Computed values

Calculations on the Ta-Ru-Co-Ni compound Ta2RuCo3Ni2 (Cmmm) with r2SCAN yield a unit cell volume of 199.3 Å³, a number of formula units Z of 2 and a volume per atom of 12.46 Å³. With r2SCAN, we obtain for gallium nitride (Ga2N) (C2221) a cell volume (Z = 52) of 2201 Å³. Calculations on potassium strontium ruthenium oxide (KSrRuO4) (P4/nmm) with r2SCAN yield a volume of the conventional unit cell of 196.6 Å³ and a number of atoms in the cell of 14. With PET-OMat-S+D3(BJ) (machine-learned potential), we obtain for In2Ga6Se5S3 (P3m1) a volume of the conventional unit cell of 392.4 Å³, a number of formula units Z of 1 and a volume per atom of 24.53 Å³. Calculations on HgSeSO7 (P21/c) with HSE06+D3 yield a volume of the conventional unit cell of 568.8 Å³, a number of atoms in the cell of 40 and a volume per atom of 14.22 Å³. Calculations on hafnium gallium carbide (Hf4GaC2) (Cmcm) with r2SCAN yield a volume of the unit cell (Z = 4) of 440.2 Å³. Calculations on the Ag-Au-Al compound Ag2Au2Al (C2/m) with HSE06 yield a cell volume of 170.3 Å³, a number of atoms in the cell of 10 and a volume per atom of 17.03 Å³. Calculations on tungsten ruthenium iridium oxide (WRuIr2O8) (Cmmm) with MACE-MPA-0 (machine-learned potential) yield a conventional cell volume of 271.7 Å³ and a number of atoms in the cell of 24. With HSE06, we obtain for lithium lanthanum gallium oxide (Li2LaGaO4) (I-42m) a volume of the conventional unit cell of 184.5 Å³ and a number of atoms in the cell of 16. With r2SCAN, we obtain for the La-Rh-Pt compound LaRhPt (Imma) a unit cell volume of 231.2 Å³ and a number of atoms in the cell of 12. With PET-OMat-S+D3(BJ) (machine-learned potential), we obtain for magnesium zinc oxide (MgZnO2) (P-3m1) a unit cell volume of 115.9 Å³ and a number of formula units Z of 3. With HISS, we obtain for RhSbSe (P213) a conventional cell volume (Z = 4) of 234.8 Å³.